Computed values

According to r2SCAN+DMFT at 600 K with a fixed double counting, Cr2GeC MAX phase (P63/mmc) (double counting: fixed, bands: r2scan, kelvin: 600) has a magnetic ions' share of the states at the poorer edge of the gap by DMFT, taken as 0 if there is no gap or a wide band sets it of 0.00 % and an electronic heat capacity coefficient by DMFT of 10.8 mJ/(mol K²). Experimentally, Cr2GeC (Cr2AlC type, P63/mmc) has a Sommerfeld coefficient of 26.12 mJ/(mol K²) (specific heat).
At the PBEsol+DMFT at 600 K with a fixed double counting level, cubic La12Ni6Au (Im-3) shows a magnetic ions' share of the states at the poorer edge of the gap by DMFT, taken as 0 if there is no gap or a wide band sets it of 0.00 % and an electronic heat capacity coefficient by DMFT of 57 mJ/(mol K²).
According to r2SCAN+DMFT at 600 K with a fixed double counting, rhombohedral NiPt (R-3m) (double counting: fixed, bands: r2scan, kelvin: 600) has a magnetic ions' share of the states at the poorer edge of the gap by DMFT, taken as 0 if there is no gap or a wide band sets it of 0.00 % and an electronic heat capacity coefficient by DMFT of 18.8 mJ/(mol K²). In the lab, Pt0.5Ni0.5 (alloy, disordered fcc, Fm-3m) shows a Sommerfeld coefficient of 12.81 mJ/(mol K²) (polycrystal, disordered, low-temperature specific heat).
According to PBEsol+DMFT at 600 K with a fixed double counting, VCoIr (P63/mmc) has a magnetic ions' share of the states at the poorer edge of the gap by DMFT, taken as 0 if there is no gap or a wide band sets it of 0.00 % and an electronic heat capacity coefficient by DMFT of 6.18 mJ/(mol K²).
At the PBEsol+DMFT at 600 K with a fixed double counting level, Pd3Si (Pnma) shows a magnetic ions' share of the states at the poorer edge of the gap by DMFT, taken as 0 if there is no gap or a wide band sets it of 0.00 % and an electronic heat capacity coefficient by DMFT of 1.528 mJ/(mol K²).
At the r2SCAN+DMFT at 600 K with a fixed double counting level, orthorhombic Ti2ReAl (Cmcm) (double counting: fixed, bands: r2scan, kelvin: 600) shows a magnetic ions' share of the states at the poorer edge of the gap by DMFT, taken as 0 if there is no gap or a wide band sets it of 0.00 % and an electronic heat capacity coefficient by DMFT of 2.0 mJ/(mol K²).
According to PBEsol+DMFT at 600 K with a fixed double counting, ZrNi3P2 (C2/m) has a magnetic ions' share of the states at the poorer edge of the gap by DMFT, taken as 0 if there is no gap or a wide band sets it of 0.00 % and an electronic heat capacity coefficient by DMFT of 8.10 mJ/(mol K²).
At the PBEsol+DMFT at 600 K with a fixed double counting level, Ti4MoCo (Cmmm) shows a magnetic ions' share of the states at the poorer edge of the gap by DMFT, taken as 0 if there is no gap or a wide band sets it of 0.00 % and an electronic heat capacity coefficient by DMFT of 30.48 mJ/(mol K²).
At the r2SCAN+DMFT at 600 K with a fixed double counting level, orthorhombic V3GaN (Cmcm) shows a magnetic ions' share of the states at the poorer edge of the gap by DMFT, taken as 0 if there is no gap or a wide band sets it of 0.00 % and an electronic heat capacity coefficient by DMFT of 11.45 mJ/(mol K²).
According to PBEsol+DMFT at 600 K with a fixed double counting, cubic Mg3VCoNi (F-43m) (double counting: fixed, bands: pbesol, kelvin: 600) has a magnetic ions' share of the states at the poorer edge of the gap by DMFT, taken as 0 if there is no gap or a wide band sets it of 0.00 % and an electronic heat capacity coefficient by DMFT of 19.8 mJ/(mol K²).
According to r2SCAN+DMFT at 600 K with a fixed double counting, orthorhombic Ni5Si (Cmmm) has a magnetic ions' share of the states at the poorer edge of the gap by DMFT, taken as 0 if there is no gap or a wide band sets it of 0.00 % and an electronic heat capacity coefficient by DMFT of 23.4 mJ/(mol K²).
At the r2SCAN+DMFT at 600 K with a fixed double counting level, ZrTiMn3Ni (R3m) (double counting: fixed, bands: r2scan, kelvin: 600) shows a magnetic ions' share of the states at the poorer edge of the gap by DMFT, taken as 0 if there is no gap or a wide band sets it of 0.00 % and an electronic heat capacity coefficient by DMFT of 45.0 mJ/(mol K²).
According to PBEsol+DMFT at 600 K with a fixed double counting, MgV4Pd2 (I4/mmm) (double counting: fixed, bands: pbesol, kelvin: 600) has a magnetic ions' share of the states at the poorer edge of the gap by DMFT, taken as 0 if there is no gap or a wide band sets it of 0.00 % and an electronic heat capacity coefficient by DMFT of 19.6 mJ/(mol K²).
At the r2SCAN+DMFT at 600 K with a fixed double counting level, hexagonal CoRh2 (P63/mmc) shows a magnetic ions' share of the states at the poorer edge of the gap by DMFT, taken as 0 if there is no gap or a wide band sets it of 0.00 % and an electronic heat capacity coefficient by DMFT of 26.4 mJ/(mol K²).